First-principles data

## CrMoO4F (101) surface (P4/nmm, no. 129), terminated by a half-occupied layer of O, with a half-occupied layer of F, a half-occupied layer of O and Mo beneath
r²SCAN+U results
occupied surface-state energy referenced to the valence band top: 0.53 eV
offset of the empty surface band minimum below the bulk CBM: 0.43 eV
direction-averaged surface stress (tensile positive): 0.5 N/m

## MnSb2O6 (10-12) surface (P-31m, no. 162), O-terminated, with Sb beneath
r²SCAN+U results
occupied surface-state energy referenced to the valence band top: 1.03 eV
direction-averaged surface stress (tensile positive): 0.9 N/m

## BaSO4 (Pnma), (101) surface, ending in Ba over 2 O
r2SCAN meta-GGA results
occupied surface-state energy referenced to the valence band top: 0.34 eV
direction-averaged surface stress (tensile positive): 0.5 N/m

## HfSnO4 (100) surface (Cmmm, no. 65), O-terminated, with HfSnO2 beneath
r2SCAN meta-GGA results
occupied surface-state energy referenced to the valence band top: 0.16 eV
offset of the empty surface band minimum below the bulk CBM: 0.89 eV
direction-averaged surface stress (tensile positive): 1.2 N/m

## KSmP4O12 (010) surface (C2/c, no. 15), terminated by 2 O, with 2 O beneath
r2SCAN meta-GGA results
remark: 4f levels left out
occupied surface-state energy referenced to the valence band top: 0.23 eV
offset of the empty surface band minimum below the bulk CBM: 0.32 eV
direction-averaged surface stress (tensile positive): 0.8 N/m

## ZnScCrS4 (110) surface (Imma, no. 74), terminated by a half-occupied layer of Zn, with S beneath
r2SCAN meta-GGA results
occupied surface-state energy referenced to the valence band top: 0.22 eV
direction-averaged surface stress (tensile positive): 0.4 N/m

## In2O(PO4) (P-1), (01-1) surface, ending in O over O and In
r2SCAN meta-GGA results
occupied surface-state energy referenced to the valence band top: 0.21 eV
direction-averaged surface stress (tensile positive): 0.0 N/m

## CdAl4O7 (110) surface (C2/c, no. 15), O-terminated, with Al beneath
r2SCAN meta-GGA results
occupied surface-state energy referenced to the valence band top: 0.55 eV
offset of the empty surface band minimum below the bulk CBM: 0.21 eV
direction-averaged surface stress (tensile positive): 0.2 N/m

## CsHSO4 (P21/c), (100) surface, ending in O over H
r2SCAN meta-GGA results
occupied surface-state energy referenced to the valence band top: 0.22 eV
direction-averaged surface stress (tensile positive): 0.2 N/m

## BaZnP2O7 (010) surface (P-1, no. 2), ZnO2-terminated, with O beneath
r2SCAN meta-GGA results
occupied surface-state energy referenced to the valence band top: 0.36 eV
direction-averaged surface stress (tensile positive): 0.4 N/m

## high-temperature Ba3Y(BO3)3 (31-42) surface, terminated by Ba (out of Ba3B3O4), with O, a half-occupied layer of O, a half-occupied layer of O, Ba2B3O4 (out of Ba3B3O4) and O beneath
r2SCAN meta-GGA results
occupied surface-state energy referenced to the valence band top: 0.62 eV
offset of the empty surface band minimum below the bulk CBM: 1.35 eV
direction-averaged surface stress (tensile positive): 0.1 N/m

## AgHgAsS3 (010) surface (Cc, no. 9), S-terminated, with Hg beneath
r2SCAN meta-GGA results
occupied surface-state energy referenced to the valence band top: 0.25 eV
direction-averaged surface stress (tensile positive): -0.3 N/m

## Cs2CoO3 (010) surface (Cmce, no. 64), Cs-terminated, with O beneath
r²SCAN+U results
occupied surface-state energy referenced to the valence band top: 0.14 eV
direction-averaged surface stress (tensile positive): 0.6 N/m